Calculated properties

Formula; Symmetry; Theory; Remark; Result
L12-ordered Au₃Cu; -; HISS; -; "cell volume 64.98 Å³; number of atoms in the cell 4; volume per atom 16.25 Å³"
Sr2Hf3O8; C2/m; HSE06; -; cell volume (52 atoms) 714.0 Å³
Ag₂GeS₃; Cmc2₁, No. 36; PET-MAD-S 1.6 (machine-learned potential); -; cell volume (Z = 4) 536.7 Å³
Sc₄InN₅; I4/m, No. 87; r²SCAN; -; "cell volume 234.3 Å³; number of formula units Z 2"
GdBiCuO₄; Cmcm, No. 63; r²SCAN; -; "cell volume 370.2 Å³; number of atoms in the cell 28"
CsCl-type MnRh; -; HSE06; not the ground state; cell volume (Z = 1) 29.03 Å³
InGaAl10N10As2; P1; PET-OMat-S (machine-learned potential); -; cell volume (24 atoms) 306.8 Å³
BAlAsSb; Pmm2, No. 25; GGA-PBEsol; -; "cell volume 83.95 Å³; number of atoms in the cell 4; volume per atom 20.99 Å³"
Mg3As2; I-42d; r²SCAN+rVV10; -; "cell volume 472.2 Å³; number of atoms in the cell 20"
As; C2/m, No. 12; HSE06+D3(BJ); -; cell volume (4 atoms) 80.49 Å³
Tl₆WO₁₂; R3̄, No. 148; r²SCAN+rVV10; -; "cell volume (hexagonal axes, 57 atoms) 770.1 Å³; volume per atom 13.51 Å³"
Na₅HCl₄; I4/mmm, No. 139; r²SCAN; -; "cell volume 416.2 Å³; number of atoms in the cell 20; volume per atom 20.81 Å³"
Cs₂AgGaCl₆; Fm3̄m, No. 225; r²SCAN+rVV10; -; "cell volume 1056 Å³; number of atoms in the cell 40"
MgVO3; Cmcm; r²SCAN+D3(BJ)-ATM; -; cell volume (Z = 4) 275.5 Å³
ScSbTe₂I₂; C2/m, No. 12; r²SCAN+D4; -; "cell volume 891.4 Å³; number of formula units Z 4; volume per atom 37.14 Å³"
Co₂NiPt₃Si₆; Pm, No. 6; r²SCAN; -; "cell volume 154.3 Å³; number of formula units Z 1; volume per atom 12.86 Å³"